formula; symmetry; functional; result
GeRuO₄; Cmcm; DFT-r2SCAN; "unit cell volume 278.6 Å³; number of atoms in the cell 24"
Mo₃Ta₂C₂N₃; P6̄m2; DFT-PBEsol; "unit cell volume 103.6 Å³; number of formula units Z 1"
WPdNi2Ge2; P4mm; PET-OMat-S (machine-learned potential); "unit cell volume 83.44 Å³; number of formula units Z 1; volume per atom 13.91 Å³"
TaLaCa₂O₆; R3̄; DFT-HSE06; unit cell volume (hexagonal axes, Z = 3) 432.8 Å³